First-principles data

* CsUCuSe3 [Cmcm], +1.5% biaxial strain in the (100) plane: PBEsol magnetization M 0.33 μB per atom
* Cs4Y3PaS8 [R-3m]: r²SCAN+rVV10 magnetization M 0.00 μB per atom
* FePd9Au2 [P4/mmm]: r2SCAN magnetization M 0.00 μB per atom
* Cr3WSb8 [P422], -3.6% biaxial strain in the (110) plane: r2SCAN magnetization M 0.78 μB per atom